Simulation summary

According to B3PW91, tetragonal ordered Cd₀.₄Zn₀.₆Te [I4̄m2, No. 119] (cell parameters taken from Mg₂Zn₃Te₅) has a theoretical lowest direct bandgap of 2.164 eV. Experiment gives Cd0.4Zn0.6Te (alloy, zincblende, F-43m) an optical gap of 1.7 eV (film, direct, thermally evaporated, annealed at 400 C in Ar, UV-VIS-NIR spectroscopy).
According to r²SCAN+rVV10, triclinic In₂SiSe₃ [P1̄, No. 2] has an electron density-of-states effective mass of 1.1 m_e, a 300 K effective density of conduction-band states N_C of 3.1e+19 cm⁻³, a CB1–CB2 separation of 0.20 eV, a hole effective mass of 0.40 m_e, a hole density-of-states effective mass of 0.69 m_e and a valence-band effective DOS at 300 K of 1.4e+19 cm⁻³.
According to DFT (r2SCAN), monoclinic intermetallic FeCoNi₄ [C2/m, No. 12] has a highest magnetic moment on any atom of 3.06 μ_B, a spontaneous magnetization of 1.34 T, a magnitude of the spin polarisation of the Fermi-level density of states of 56 % and a ferromagnetic stabilization energy relative to the lowest competing magnetic order of 76 meV per magnetic atom.
According to r²SCAN+U, trigonal Ba₃MnSn₂O₉ (barium manganese tin oxide) [P3̄m1, No. 164] has a mean Ba Bader volume of 20.8 Å³, a mean Mn Bader volume of 6.9 Å³, a mean Sn Bader volume of 9.5 Å³ and a mean O Bader volume of 12.4 Å³.
According to r²SCAN with HSE06 band edges, Ca on Cu's site in CaCuSF [P4/nmm] (in the growth that favours it most) has a defect formation energy ΔH_D,q (q = +1, E_F = E_V) of 2.20 eV.
According to DFT (r2SCAN), wurtzite CdTe has a Tr(ε_∞)/3 of 7.30, an orientationally averaged static dielectric constant ε(0) of 10.1, a mean polar optical phonon energy of 21 meV and a ⟨ħω_ph⟩ of 13 meV. In the lab, CdTe (F-43m) shows a static permittivity of 10.6 (300 K). In the lab, CdTe (cubic, F-43m) shows an electronic permittivity of 7.2.
At the DFT (r2SCAN) level, cubic intermetallic LiGd₂Ru [Fm3̄m, No. 225] shows an imaginary part of the dielectric constant due to interband transitions at 0.5 eV of 42, an imaginary part of the dielectric constant due to interband transitions at 0.75 eV of 34, an imaginary part of the dielectric constant due to interband transitions at 1 eV of 30, an imaginary part of the dielectric constant due to interband transitions at 1.25 eV of 20, an imaginary part of the dielectric constant due to interband transitions at 1.5 eV of 15 and an imaginary part of the dielectric constant due to interband transitions at 2 eV of 16.
At the DFT (r2SCAN) level, tetragonal intermetallic Y₅Ir₂Sn [I4/mcm, No. 140] shows a ΔH_f of -0.8 eV/atom.
At the hybrid DFT (HSE06) level, orthorhombic ordered Ga₀.₂₅Al₀.₇₅P₀.₅Sb₀.₅ [Amm2, No. 38] shows a ΔH_f of -0.4 eV/atom.
At the r²SCAN+rVV10 level, TlIn5S6 [P21/m] shows a pressure coefficient of the band gap dE_g/dP of -79.0 meV/GPa, a theoretical band gap volume deformation potential of 3.17 eV, a theoretical change in the smallest direct energy gap per unit volumetric strain of 3.25 eV and a bulk modulus (K) of 40.1 GPa.
At the DFT (r2SCAN) level, the interface between WB₂ and InGaP₂(110) shows a specific interface energy γ_i of 1.58 J m-2.
According to r²SCAN+rVV10, a-Te-Si-As (33 at.% Si and 9 at.% As, balance Te) (remark: a learned potential made the glass; its conductivities tend to be high) has a Cahill-Watson-Pohl minimum thermal conductivity at T = 300 K of 0.26 W m-1 K-1, a Cahill-Pohl lower limit to the thermal conductivity at high T of 0.26 W m-1 K-1, a longitudinal sound velocity of 2.33 km s⁻¹ and a transverse acoustic velocity of 1.29 km s⁻¹.
According to rev-vdW-DF2, BaInP [P63/mmc] (remark: doubtful: it includes the strain energy of another functional's geometry) has a ΔH_f of -0.6 eV/atom.
According to DFT (r2SCAN), tetragonal intermetallic Zr₅Pt [P4/mmm, No. 123] has a free-carrier plasma energy without interband screening of 4.50 eV, a lowest principal unscreened plasma frequency of 3.35 eV, a lowest bulk plasmon energy of 15.84 eV, a negative of the ratio of the real to the imaginary part of the permittivity at 633 nm of 0.33, a solar absorptivity of the opaque material of 36 % and a visible transmittance T_vis at a film thickness of 10 nm of 23 %.
According to PET-MAD-S 1.6+D3(BJ) (machine-learned potential), O3-type CoNaO₂ ((0001)-plane biaxial strain: -2%) has a strain energy E_s of 9.016 meV/atom and an average in-plane stress (tensile positive) of -8.117 GPa.
According to PBEsol on HSE06 bands + spin-orbit coupling, rhombohedral ZnSiN₂ [R3m, No. 160] has a 300 K electron mobility averaged over x, y and z of 780.2 cm2/V·s, a μ_n (⊥ c, T = 300 K) of 917.9 cm2/V·s, a 300 K electron mobility along the crystallographic c-axis of 504.8 cm2/V·s, a one-third of the trace of the hole mobility tensor at 300 K of 49.87 cm2/V·s, a mobility of holes parallel to the basal plane at T = 300 K of 69.22 cm2/V·s and a μ_h along c at 300 K of 11.18 cm2/V·s.
At the r²SCAN+rVV10 level, orthorhombic intermetallic Sr₆RhPd [Amm2, No. 38] shows a theoretical VBM–CBM gap of 0.0 eV.
According to DFT (r2SCAN), tetragonal Na₅GdMo₄O₁₆ (sodium gadolinium molybdenum oxide) [I4₁/a, No. 88] (at T = 300 K) has a cubic-to-harmonic force ratio in percent at classical thermal displacements of 15, a four-phonon share of heat-carrying phonon scattering in per cent of 9 and a percent of lattice heat conduction due to interband phonon tunneling of 32.
At the DFT (r2SCAN) level, hexagonal MoN (molybdenum nitride) [P6₃/mmc, No. 194] shows a theoretical density of 9.14 g/cm^3, a cohesive energy of 5.71 eV/atom and a total DOS at the Fermi energy of 0.344 per eV per atom. In experiments on MoN (hexagonal), the density is 9.18 g/cm³ (theoretical density).
At the DFT (r2SCAN) level, ScNiPt4Ga2 [P4/mmm] shows a bulk modulus (K) of 195 GPa.
According to r²SCAN with the gap of HSE06, with independent particles, gadolinium aluminum garnet (Al₅Gd₃O₁₂) has an imaginary part of the film's refractive index at 193 nm of 0.07 and a film n at 193 nm of 2.22.
According to hybrid DFT (HSE06), a (111)-oriented surface of triclinic Cu₅Bi₂B₄O₁₄ [P1̄, No. 2] (terminated by O over Bi, from the bulk band edges) has a conduction band minimum below the vacuum level of 2.8 eV.
At the r²SCAN+rVV10 level, kaolinite (Al₂Si₂O₉H₄) shows a mean Al on-site force constant of 347 N/m, a mean H on-site force constant of 288 N/m, a mean Si on-site force constant of 788 N/m and a mean O on-site force constant of 424 N/m.
According to hybrid DFT (HSE06), rhombohedral Li₃CmTe₃ [R3̄, No. 148] has a theoretical smallest direct gap of 3.06 eV and a theoretical band gap with SOC of 2.10 eV.